{"formula": "tetragonal Sr2Ir", "sg": "I4/mcm, tetragonal", "xc": "r2SCAN+D3(BJ)-ATM", "conventional cell volume [Å³]": 355.1, "number of formula units Z": 4}
{"formula": "Ge (germanium)", "xc": "r²SCAN", "conventional cell volume [Å³]": 183.3, "number of atoms in the cell": 8}
{"formula": "tetragonal Fe7Co3Al10", "sg": "P4/mmm, tetragonal", "xc": "r²SCAN", "conventional cell volume [Å³]": 244.2, "number of atoms in the cell": 20}
{"formula": "tetragonal Mn6IrPtN2", "sg": "P4/mmm, tetragonal", "xc": "GGA-PBE", "remark": "doubtful", "conventional cell volume (Z = 1) [Å³]": 118.6, "volume per atom [Å³]": 11.86}
{"formula": "KLiTi4O8", "sg": "F-43m", "xc": "MACE-MPA-0 (machine-learned potential)", "conventional cell volume [Å³]": 678.4, "number of formula units Z": 4}
{"formula": "cubic BaPd5", "sg": "F-43m, cubic", "xc": "r²SCAN", "conventional cell volume (24 atoms) [Å³]": 452.5}
{"formula": "monoclinic chromic chloride", "xc": "DFT-LDA", "conventional cell volume (16 atoms) [Å³]": 327.4}
{"formula": "tetragonal VNbO5", "sg": "P4/nmm, tetragonal", "xc": "r2SCAN+D3(BJ)", "conventional cell volume [Å³]": 185.8, "number of formula units Z": 2}